First-principles data

Q: What does MACE-MPA-0 (machine-learned potential) give for InGaS2Se (Cm, #8) (+0.75% (001) biaxial strain)?
A: The lowest zone-centre optic mode frequency (negative when imaginary) is 26.45 1/cm.

Task: estimate the r²SCAN result for B2AsSb (P-4m2, #115) (sheared by +3% between the [100] and [001] axes).
Answer: lowest zone-centre optic mode frequency (negative when imaginary) 161.1 1/cm, average lattice thermal conductivity at 300 K 282.1 W/mK, κ_L perpendicular to c at 300 K 321.6 W/mK, c-axis component of the lattice thermal conductivity tensor at 300 K 202.9 W/mK and isotopically pure lattice thermal conductivity κ_pure at 300 K, averaged over x, y and z 377.8 W/mK